Computed values

## tetragonal Hf$_3$Ru$_2$Ni in I4/mmm, no. 139, I4/mmm site ordering, fraction of unlike pairs = 56%
HSE06 hybrid DFT results
remark: doubtful: it includes the strain energy of another functional's geometry
heat of formation: -0.75 eV/atom